First-principles data

| Formula | Space group | Method | Result |
|---|---|---|---|
| NiPdCo₂Ge₄ | Pm | PET-OMat-S (machine-learned potential) | volume of the conventional unit cell 113.4 Å³; number of formula units Z 1; volume per atom 14.18 Å³ |
| Co6NiTa2Si2 | P3m1 | PBEsol | volume of the unit cell (11 atoms) 130.4 Å³ |
| Be2CuInS4 | I-42m | PBEsol | unit cell volume 275.9 Å³; number of atoms in the cell 16; volume per atom 17.24 Å³ |
| SnRh₂ | Pnma | PET-OMAD-S (machine-learned potential) | volume of the conventional unit cell 185.4 Å³; number of formula units Z 4 |
| AgYGe | P6₃/mmc | PBEsol | unit cell volume (6 atoms) 123.3 Å³ |
| LaAsSb | P4/nmm | PET-OMat-S (machine-learned potential) | unit cell volume 166.7 Å³; number of formula units Z 2; volume per atom 27.78 Å³ |
| InHgNO | Pmc2₁ | PBEsol | conventional cell volume 131.8 Å³; number of atoms in the cell 8 |
| NaCl-type PaAs | - | r²SCAN | conventional cell volume 193.3 Å³; number of formula units Z 4 |